Simulation summary

MoRuCoAl (space group Pmmm, no. 47) by r2SCAN -> unit cell volume (4 atoms) 54.10 Å³, volume per atom 13.53 Å³
Mn3Fe2Ge3 (space group P63/mcm, no. 193) by r2SCAN -> conventional cell volume 219.2 Å³, number of formula units Z 2
Ag3(SeO4)F (space group P-43m) by r2SCAN -> unit cell volume (Z = 1) 132.8 Å³
YGa4AlN6 (space group P3m1, no. 156) by PET-OMAD-S (machine-learned potential) -> unit cell volume 146.5 Å³, number of formula units Z 1, volume per atom 12.21 Å³
BAl2P3 (space group I-4m2, no. 119) by PBEsol -> volume of the unit cell (12 atoms) 207.2 Å³
KTlIn2I4 (space group P2/m, no. 10) by r2SCAN+rVV10 -> unit cell volume 334.9 Å³, number of formula units Z 1
hcp Cd (space group P63/mmc) by revPBE+D3(BJ) -> volume of the conventional unit cell 41.85 Å³, number of atoms in the cell 2
B2 MgAg (space group Pm-3m, no. 221) by TPSS -> unit cell volume 36.29 Å³, number of atoms in the cell 2
Zr6AuBi (space group Pm-3, no. 200) by r2SCAN -> conventional cell volume (8 atoms) 175.4 Å³, volume per atom 21.92 Å³
K3MnF6 (space group P-1, no. 2) by PBE+U -> volume of the unit cell (10 atoms) 174.3 Å³
Hf6CO2 (space group P-31m, no. 162) by HISS -> unit cell volume 139.9 Å³, number of atoms in the cell 9
AlB7N8 (space group Cm) by PBE+D3(BJ) -> unit cell volume (Z = 2) 304.7 Å³, volume per atom 9.521 Å³
SrAs2Se4 (space group P1) by r2SCAN+rVV10 -> conventional cell volume 199.8 Å³, number of atoms in the cell 7
BaGa2GeTe5 (space group P-1, no. 2) by r2SCAN -> volume of the unit cell 2590 Å³, number of formula units Z 8
Ir5InAl4 (space group P4/mmm) by PET-OMAD-S (machine-learned potential) -> unit cell volume 140.3 Å³, number of formula units Z 1
Fe3Se4 (space group C2/m, no. 12) by r2SCAN -> unit cell volume (Z = 2) 281.8 Å³